DFT results

When orthorhombic GaIrMg [No. 24] is calculated with r2SCAN, the 400–700 nm absorption cross section per volume of a sphere in water in the small-particle limit is 19 μm²/μm³ and the 700–1350 nm absorption cross section per volume of a sphere in water in the small-particle limit is 5.9 μm²/μm³.
We ran r2SCAN on monoclinic Al23Ni6Yb4 [No. 12] and found that its 400–700 nm absorption cross section per volume of a sphere in water in the small-particle limit is 11 μm²/μm³ and its 700–1350 nm absorption cross section per volume of a sphere in water in the small-particle limit is 4.3 μm²/μm³.
When tetragonal ordered Ni3Sb0.5As0.5 [No. 123] is calculated with r2SCAN, the 400–700 nm absorption cross section per volume of a sphere in water in the small-particle limit is 19 μm²/μm³ and the 700–1350 nm absorption cross section per volume of a sphere in water in the small-particle limit is 3.0 μm²/μm³.
When monoclinic Sr2GeAsP [No. 11] is calculated with r2SCAN+rVV10, the 400–700 nm absorption cross section per volume of a sphere in water in the small-particle limit is 17 μm²/μm³ and the 700–1350 nm absorption cross section per volume of a sphere in water in the small-particle limit is 4.1 μm²/μm³.
We ran r2SCAN on Sc2MgRu [P4/mmm] and found that its 400–700 nm absorption cross section per volume of a sphere in water in the small-particle limit is 18 μm²/μm³ and its 700–1350 nm absorption cross section per volume of a sphere in water in the small-particle limit is 5.7 μm²/μm³.
We ran r2SCAN on orthorhombic GaZr4C2 [No. 63] and found that its 400–700 nm absorption cross section per volume of a sphere in water in the small-particle limit is 13 μm²/μm³ and its 700–1350 nm absorption cross section per volume of a sphere in water in the small-particle limit is 7.1 μm²/μm³.
We ran r2SCAN on Pt4AlSi3 [Pm] and found that its 400–700 nm absorption cross section per volume of a sphere in water in the small-particle limit is 9.9 μm²/μm³ and its 700–1350 nm absorption cross section per volume of a sphere in water in the small-particle limit is 6.6 μm²/μm³.
When tetragonal Co5Mn2Ti [No. 139] is calculated with r2SCAN, the 400–700 nm absorption cross section per volume of a sphere in water in the small-particle limit is 11 μm²/μm³ and the 700–1350 nm absorption cross section per volume of a sphere in water in the small-particle limit is 3.7 μm²/μm³.
When NiCu2Zn [C2/m] is calculated with r2SCAN, the 400–700 nm absorption cross section per volume of a sphere in water in the small-particle limit is 20 μm²/μm³ and the 700–1350 nm absorption cross section per volume of a sphere in water in the small-particle limit is 4.3 μm²/μm³.
When orthorhombic Y4SbTe3 [No. 65] is calculated with r2SCAN+rVV10, the 400–700 nm absorption cross section per volume of a sphere in water in the small-particle limit is 14 μm²/μm³ and the 700–1350 nm absorption cross section per volume of a sphere in water in the small-particle limit is 25 μm²/μm³.
We ran r2SCAN on orthorhombic NiCaSi2 [No. 63] and found that its 400–700 nm absorption cross section per volume of a sphere in water in the small-particle limit is 20 μm²/μm³ and its 700–1350 nm absorption cross section per volume of a sphere in water in the small-particle limit is 9.2 μm²/μm³.
When Nb5Ga2Sb [I4/mcm] is calculated with r2SCAN, the 400–700 nm absorption cross section per volume of a sphere in water in the small-particle limit is 12 μm²/μm³ and the 700–1350 nm absorption cross section per volume of a sphere in water in the small-particle limit is 5.0 μm²/μm³.
When tetragonal CuAg2SiSe4 [No. 82] is calculated with r2SCAN, the 400–700 nm absorption cross section per volume of a sphere in water in the small-particle limit is 3.9 μm²/μm³ and the 700–1350 nm absorption cross section per volume of a sphere in water in the small-particle limit is 16 μm²/μm³.
When Mg8ZnGa2 [Immm] is calculated with r2SCAN, the 400–700 nm absorption cross section per volume of a sphere in water in the small-particle limit is 6.4 μm²/μm³ and the 700–1350 nm absorption cross section per volume of a sphere in water in the small-particle limit is 2.8 μm²/μm³.
We ran r2SCAN on orthorhombic Zn6Au5Ru [No. 65] and found that its 400–700 nm absorption cross section per volume of a sphere in water in the small-particle limit is 18 μm²/μm³ and its 700–1350 nm absorption cross section per volume of a sphere in water in the small-particle limit is 3.9 μm²/μm³.
When pyrite-type palladium diarsenide is calculated with r2SCAN, the 400–700 nm absorption cross section per volume of a sphere in water in the small-particle limit is 8.6 μm²/μm³ and the 700–1350 nm absorption cross section per volume of a sphere in water in the small-particle limit is 2.9 μm²/μm³.
We ran r2SCAN on Y2Pt4GaGe3 [P-4m2] and found that its 400–700 nm absorption cross section per volume of a sphere in water in the small-particle limit is 22 μm²/μm³ and its 700–1350 nm absorption cross section per volume of a sphere in water in the small-particle limit is 6.9 μm²/μm³.
We ran r2SCAN on orthorhombic Al5Ag4CuSr2 [No. 38] and found that its 400–700 nm absorption cross section per volume of a sphere in water in the small-particle limit is 15 μm²/μm³ and its 700–1350 nm absorption cross section per volume of a sphere in water in the small-particle limit is 5.2 μm²/μm³.
We ran r2SCAN on hexagonal Co3Ti7 [No. 186] and found that its 400–700 nm absorption cross section per volume of a sphere in water in the small-particle limit is 11 μm²/μm³ and its 700–1350 nm absorption cross section per volume of a sphere in water in the small-particle limit is 3.8 μm²/μm³.
When tetragonal ZnMn2V [No. 123] is calculated with r2SCAN, the 400–700 nm absorption cross section per volume of a sphere in water in the small-particle limit is 9.0 μm²/μm³ and the 700–1350 nm absorption cross section per volume of a sphere in water in the small-particle limit is 3.3 μm²/μm³.
We ran r2SCAN on tetragonal PtIr2Nb [No. 123] and found that its 400–700 nm absorption cross section per volume of a sphere in water in the small-particle limit is 6.0 μm²/μm³ and its 700–1350 nm absorption cross section per volume of a sphere in water in the small-particle limit is 2.9 μm²/μm³.
We ran r2SCAN on La5IrAg2 [Pbam] and found that its 400–700 nm absorption cross section per volume of a sphere in water in the small-particle limit is 25 μm²/μm³ and its 700–1350 nm absorption cross section per volume of a sphere in water in the small-particle limit is 5.0 μm²/μm³.
When monoclinic CuYC [No. 12] is calculated with r2SCAN, the 400–700 nm absorption cross section per volume of a sphere in water in the small-particle limit is 21 μm²/μm³ and the 700–1350 nm absorption cross section per volume of a sphere in water in the small-particle limit is 7.8 μm²/μm³.
We ran r2SCAN on rhombohedral Pd3Sc4Ge [No. 166] and found that its 400–700 nm absorption cross section per volume of a sphere in water in the small-particle limit is 22 μm²/μm³ and its 700–1350 nm absorption cross section per volume of a sphere in water in the small-particle limit is 8.8 μm²/μm³.
When CsAmSe2 [R-3m] is calculated with r2SCAN+rVV10, the 400–700 nm absorption cross section per volume of a sphere in water in the small-particle limit is 7.7 μm²/μm³.
We ran r2SCAN on tetragonal W2Y3N6 [No. 139] and found that its 400–700 nm absorption cross section per volume of a sphere in water in the small-particle limit is 9.9 μm²/μm³ and its 700–1350 nm absorption cross section per volume of a sphere in water in the small-particle limit is 17 μm²/μm³.
We ran r2SCAN on hexagonal CuNiBa2P2 [No. 187] and found that its 400–700 nm absorption cross section per volume of a sphere in water in the small-particle limit is 19 μm²/μm³ and its 700–1350 nm absorption cross section per volume of a sphere in water in the small-particle limit is 11 μm²/μm³.
We ran r2SCAN on tetragonal ZnNi2Sc [No. 139] and found that its 400–700 nm absorption cross section per volume of a sphere in water in the small-particle limit is 22 μm²/μm³ and its 700–1350 nm absorption cross section per volume of a sphere in water in the small-particle limit is 6.4 μm²/μm³.
When tetragonal Ga2In6Sr [No. 123] is calculated with r2SCAN, the 400–700 nm absorption cross section per volume of a sphere in water in the small-particle limit is 8.1 μm²/μm³ and the 700–1350 nm absorption cross section per volume of a sphere in water in the small-particle limit is 2.2 μm²/μm³.
We ran r2SCAN on orthorhombic Ga2In5Ag [No. 63] and found that its 400–700 nm absorption cross section per volume of a sphere in water in the small-particle limit is 4.9 μm²/μm³ and its 700–1350 nm absorption cross section per volume of a sphere in water in the small-particle limit is 1.2 μm²/μm³.
When trigonal Pd2RhMg6 [No. 164] is calculated with r2SCAN, the 400–700 nm absorption cross section per volume of a sphere in water in the small-particle limit is 23 μm²/μm³ and the 700–1350 nm absorption cross section per volume of a sphere in water in the small-particle limit is 4.3 μm²/μm³.
When ZnGa3As4 [I-42m] is calculated with r2SCAN, the 400–700 nm absorption cross section per volume of a sphere in water in the small-particle limit is 5.2 μm²/μm³ and the 700–1350 nm absorption cross section per volume of a sphere in water in the small-particle limit is 16 μm²/μm³.